According to r2SCAN meta-GGA, Li3Y(BO3)2 (space group P21/c, #14) has an isochoric specific heat at 298 K of 0.838 J/(g K).
According to r2SCAN+rVV10, Sr5P8 (space group C2/m, #12) has a volume of 26 Å³ per atom.
At the PET-MAD-S 1.6 (machine-learned potential) level, In2Al4P5Sb (space group P3m1) shows a lowest optical phonon at the zone centre (negative if imaginary) of 37.56 cm⁻¹.
According to r2SCAN+rVV10, LaWO5 (space group P21/c, #14) has a density of 7.40 g/cm³, an energy above competing phases of 104 meV/atom and a cohesive energy of 6.60 eV/atom.